MgFeIn4 (space group Pmma, No. 51) by DFT (r2SCAN) => magnetic moment 0.00 μB/formula unit
pentacopper silicide (Cu5Si) (space group P-62m, No. 189) by DFT (r2SCAN) => M_tot per f.u. 0.00 Bohr magnetons
Fe2CoAl (space group P4/mmm) by revPBE (remark: another spin order may be lower) => net moment per formula unit 5.94 μB
Zr6FeAl2 (space group P-62m, No. 189) by DFT (r2SCAN) => magnetic moment 0.00 μB per formula unit
M-antimony(III) oxide fluoride by HSE06+D3 => net magnetic moment 0.00 μB per formula unit
Rb4CdNi3F12 (space group R-3m) by PBE+U (remark: another spin order may be lower) => magnetic moment per formula unit 6.0 μB
SbBr4Cl (space group Cmcm, No. 63) by r²SCAN+D4 => net moment 0.00 μB/formula unit
Co2Be3Si (space group P4mm) by DFT (r2SCAN) (remark: the magnetic order is undecided) => net moment 0.60 μB/formula unit
TaNiCo4 (space group F-43m, No. 216) by DFT (PBEsol) (remark: another spin order may be lower) => magnetic moment 3.79 μB per formula unit
HgMnS2 (space group I-42d, No. 122) by DFT (r2SCAN) => total spin moment 0.00 μB per formula unit
HfMn6Sn6 (space group P6/mmm, No. 191) by DFT (PBE) (remark: other calculations of this phase find no net moment) => M_tot per f.u. 12.63 Bohr magnetons
cristobalite-type phosphoryl nitride (space group I212121, No. 24) by r²SCAN+rVV10 => total magnetic moment 0.00 μB/formula unit
C10H12MnO4P (space group P-1, No. 2) by r²SCAN+rVV10 => net magnetic moment 0.00 μB/formula unit
YMnAl11 (space group C2/m) by DFT (r2SCAN) => magnetic moment 0.00 μB per formula unit
CuTiSnS4 (space group Imma, No. 74) by DFT (PBE) => total magnetic moment 0.00 μB/formula unit
MnFeCo6 (space group P4/mmm, No. 123) by vdW-DF-cx (remark: doubtful) => magnetic moment per formula unit 7.00 μB